Calculated properties

We ran PBEsol on rhombohedral SrCrF6 (space group R-3m) and found that its unit-cell volume (hexagonal axes, 24 atoms) is 297.2 Å³.